First-principles data

Rh (space group Fm-3m), Zr migration by the vacancy mechanism, fcc, on Rh's site, paired with a vacancy of Rh / DFT-r2SCAN / 3D migration barrier: 1.92 eV / highest solute-jump saddle-point energy E_sp: 0.94 eV / Q_d: 3.57 eV / E_form(vacancy): 1.81 eV / solute-vacancy binding energy (positive = attractive): 0.16 eV
ZrV4Mn5 (space group P4/mmm) / DFT-r2SCAN / crystal density: 6.54 g/cc
monoclinic Au2 F8 Sb1 (space group C2/m), isolated sheet, 2-layer stack / rev-vdW-DF2 (remark: doubtful) / cleaving energy: 0.24 J/m2
Pb5SnCl12 (space group C2/m) / r²SCAN+rVV10 / mean atomic volume: 29.9 Å³ per atom
monoclinic As4 Ni2 Pd2 Ti2 Zr1 (space group Pm), conduction electrons / r²SCAN with spin–orbit coupling (remark: The undoped crystal's own electrons and holes change the coefficient by 10 μV/K or more up to 10²¹ per cm³ at 300 K, up to 10²¹ at 600 K and up to 10²¹ at 900 K, and the second set's often at heavier doping and lower temperature too. Those values, of which some even have their sign reversed, hang on the overlap, and on giving electrons and holes the same relaxation time. r2SCAN can close a real gap. HSE06 gives these bands no gap) / thermopower S with 1e+18 carriers/cm³ at 300 K: -8 μV/K / thermopower S with 1e+19 carriers/cm³ at 300 K: -9 μV/K / thermopower S with 1e+20 carriers/cm³ at 300 K: -21 μV/K / thermopower S with 1e+21 carriers/cm³ at 300 K: -63 μV/K
rhombohedral K2 O12 Pt3 Pu1 (space group R3̄m) / DFT-HSE06 / theoretical energy gap for one spin direction: 2.56 eV
BL TaIrTe₄ / r²SCAN+rVV10 (remark: this method failed a lab check: work of separation) / separation work: 0.355 J/m2
orthorhombic F4 H4 N1 Sc1 (space group Pnma) / r²SCAN+rVV10 / in-plane electron effective mass: 1.6 m_0 / conduction-band density-of-states effective mass: 4.6 m_0 / effective conduction band density of states (300 K): 2.4e+20 cm^-3 / energy of the next conduction band above the lowest one: 0.00 eV / hole effective mass m_h*: 13 m_0 / in-plane hole effective mass: 9.3 m_0
rhombohedral Pr1 Te2 Tl1 (space group R3̄m), conduction electrons / r²SCAN with spin–orbit coupling (remark: The undoped crystal's own electrons and holes change the coefficient by 10 μV/K or more up to 10¹⁸ per cm³ at 600 K and up to 10¹⁹ at 900 K, and the second set's often at heavier doping and lower temperature too. Those values hang on the gap, and on giving electrons and holes the same relaxation time. r2SCAN usually makes a gap too narrow. In the DFT code and without spin-orbit coupling, HSE06 gives these bands a gap of 0.95 eV) / thermopower S with 1e+18 carriers/cm³ at 300 K: -586 μV/K / thermopower S with 1e+19 carriers/cm³ at 300 K: -389 μV/K / thermopower S with 1e+20 carriers/cm³ at 300 K: -201 μV/K / thermopower S with 1e+21 carriers/cm³ at 300 K: -60 μV/K
junction between KTaₓNb₁₋ₓO₃ (x = 0.5) and Na₀.₅Ag₀.₅Nb₀.₅Sb₀.₅O₃, coherently strained to (001)-oriented KTa₀.₅Nb₀.₅O₃ / a dielectric-dependent hybrid with spin–orbit coupling (remark: this method failed a lab check: barrier for electrons) / CBM of the second layer relative to the first layer: 0.399 eV
orthorhombic Ag2 Mg2 Sc1 (space group Cmmm) / DFT-r2SCAN / theoretical E_g: 0.00 eV
monoclinic Dy1 Se6 Tl3 Tm2 (space group C2/m) / DFT-HSE06 (remark: 4f levels left out) / theoretical min. direct gap: 2.12 eV / theoretical band-gap energy (incl. SOC): 1.49 eV / theoretical minimum direct band gap with spin-orbit coupling: 1.88 eV
tetragonal Cs1 O1 S2 V2 (space group P4/mmm) / DFT-r2SCAN / CIE 1976 lightness: 58 / color coordinate a*: -2 / CIE 1976 b* coordinate: -3 / chroma C*: 3
tetragonal In15 La1 Mg4 (space group P4/mmm) / DFT-r2SCAN / stiffness matrix element C11: 63.3 GPa / stiffness matrix element C12: 39.9 GPa / stiffness matrix element C13: 38.4 GPa / stiffness matrix element C33: 63.2 GPa / stiffness matrix element C44: 8.7 GPa / stiffness matrix element C66: 16.0 GPa
amorphous Ta₁₆.₈Nb₉.₈Ti₂.₃O₇₁.₁ / DFT-r2SCAN (remark: a learned potential made the glass) / dielectric constant κ (static): 21.433
hexagonal Be2 Co3 Lu1 (space group P6/mmm) / DFT-r2SCAN / mean atomic volume: 12.1 Å³ per atom